DFT results

Calculations on Ti2VPt5 [Ibam] (u: 5.9, double counting: fixed, bands: r2scan, kelvin: 600) with r2SCAN+DMFT at 600 K with U = 5.9 eV and a fixed double counting yield a proportion of states on the magnetic ions at the poorer edge of the DMFT band gap, defined as 0 if the gap is absent or set by a broad band of 0.00 %.

With DFT-r2SCAN, we obtain for In<sub>3</sub>Pt<sub>2</sub>RhLa<sub>3</sub> [#189] an ε″ (interband, 3 eV) of 12 and an ε″ (interband, 5 eV) of 8.2.